DFT results

BaTaAsO6 [P312] by r2SCAN meta-GGA → frequency ω of the strongest infrared-active mode 460 cm⁻¹, infrared intensity I_IR of the strongest IR-active phonon 3282 km/mol, infrared intensity sum 7429 km/mol, highest LO frequency of the IR-active modes 705 cm⁻¹
Zr3Pt3As4 [I-43d] by r2SCAN meta-GGA → hull distance 85 meV/atom, E_coh per atom 5.55 eV atom⁻¹, ρ 10.37 g/cc, formation enthalpy with spin-orbit coupling -0.988 eV atom⁻¹